At the HSE06 level, the (10-10) surface plane of demartinite (potassium hexafluorosilicate) (terminated by half a layer of K over F, from the bulk band edges) shows a valence band maximum below the vacuum level of 8.84 eV.
At the r2SCAN+rVV10 level, a (101)-oriented LiSrBi surface in Pnma (terminated by Bi over 2 Sr, from the bulk band edges) shows a valence band maximum below the vacuum level of 3.10 eV.